First-principles data

[r2SCAN, harmonic, at constant volume] RuLa2 (space group Pnma, No. 62): harmonic heat capacity at 298 K by r2SCAN = 73.5 J/(mol K)
[r2SCAN meta-GGA] Y8P3NS4 (space group R-3m, No. 166): energy above hull = 54 meV/atom, cohesive energy = 5.82 eV/atom, states at Fermi level = 0.27 per eV per atom, unenhanced Sommerfeld coefficient = 10.2 mJ/(mol K²), density = 4.67 g/cm³